Formula	Space group	Method	Result
AgCu(SO4)2	C2/m	DFT (r2SCAN)	unit cell volume (24 atoms) 289.2 Å³; volume per atom 12.05 Å³
WAlO4	Cmmm	hybrid DFT (HSE06)	unit cell volume (12 atoms) 118.1 Å³; volume per atom 9.844 Å³
rock-salt zirconium nitride	-	DFT-LDA	unit cell volume 91.77 Å³; number of formula units Z 4; volume per atom 11.47 Å³
gold	I4/mmm	MS2	unit cell volume (2 atoms) 34.08 Å³